{"formula": "Co2Be", "sg": "I4/mmm", "xc": "DFT-r2SCAN", "unit cell volume [Å³]": 56.34, "number of atoms in the cell": 6}
{"formula": "NaAgCrCl6", "sg": "C2", "xc": "r2SCAN+U", "conventional cell volume (18 atoms) [Å³]": 433.6, "volume per atom [Å³]": 24.09}
{"formula": "W7Mn5Zn2Si22", "sg": "P4/mmm", "xc": "DFT-r2SCAN", "unit cell volume [Å³]": 459.4, "number of atoms in the cell": 36}
{"formula": "MgSc6Se8", "sg": "Fm-3m", "xc": "DFT-r2SCAN", "cell volume (60 atoms) [Å³]": 1289, "volume per atom [Å³]": 21.49}